DFT results

At the PET-MAD-S 1.6 (machine-learned potential) level, L10 PdAu (P4/mmm) shows a unit cell volume (Z = 1) of 32.64 Å³ and a volume per atom of 16.32 Å³. At the PBEsol level, Al1 As1 In3 P2 Sb1 (P1, no. 1) shows a unit cell volume of 213.6 Å³ and a number of formula units Z of 1.